Y2Hf2O5S2 (I4/mmm) / r²SCAN / formation energy relative to the convex hull: 26 meV/atom / E_coh: 7.13 eV per atom / calculated density: 6.23 g cm⁻³ / energy of formation including the spin-orbit interaction: -3.392 eV per atom
PbYInCl₆ (P-31c, No. 163) / r²SCAN+rVV10 / formation energy relative to the convex hull: 55 meV/atom / E_coh: 3.87 eV per atom / calculated density: 3.59 g cm⁻³ / energy of formation including the spin-orbit interaction: -1.832 eV per atom
Na₂PbGeSe₄ (Cm, No. 8), neutral Pb-on-Se antisite defect (Pb_Se) (site 2 of 3), 32-atom supercell, referenced to the pure elements / PET-OMAD-S (machine-learned potential) / defect formation enthalpy ΔH_f: 2.18 eV
Cs2MgH4 (I4/mmm) / r²SCAN / single-axis rms displacement u_rms (Cs, 0 K): 0.047 Å / single-axis rms displacement u_rms (Mg, 0 K): 0.063 Å / single-axis rms displacement u_rms (H, 0 K): 0.153 Å
Rb₂CdGe (Cmcm, No. 63), Sb at the Ge position (Sb_Ge), 1/8 substitution / LDA / computed highest occupied to lowest unoccupied eigenvalue gap: 0.000 eV
film of hexagonal NiAs (10-10) on monoclinic Ta₂O₅ (100) / r²SCAN+rVV10 (remark: this method failed a lab check: work of separation) / W_sep: 0.51 J/m2
L21 Ru₂CrAl, 99Ru Mössbauer spectrum / r²SCAN / isomer shift (IS) at the Ru site relative to Ru metal: -0.20 mm/s / Ru Mössbauer quadrupole coupling constant e²qQ: 0.02 mm/s / zz component of the Ru electric-field-gradient tensor in its principal axis system: 0.21 ×10²¹ V/m² / (V_xx − V_yy)/V_zz at the Ru site: 0.37
BeB₂C₂ (Pmmn, No. 59), temperature: 600 K / r²SCAN / frequency below which phonons contribute 50% of κ_L: 235 cm-1 / frequency below which phonons contribute 90% of κ_L: 639 cm-1
NdPSe₄ (P-1, No. 2) / r²SCAN+rVV10 (remark: 4f levels left out) / computed E_g^dir: 1.52 eV
SrCdP₂O₇ (P2₁/c, No. 14) / r²SCAN / electron m* at 4° relative to the a–b plane normal: 0.62 m_e / electron mass transverse to that direction: 0.57 m_e
V₅Cr(10-10) surface (P6₃/mmc, No. 194), 4.3 Å thick layer / LDA (remark: doubtful: it includes the strain energy of another functional's geometry) / E_surf: 3.01 J/m2
CsBiHg2S4 (I222) / r²SCAN+rVV10 / energy spacing of the two uppermost valence bands: 0.72 eV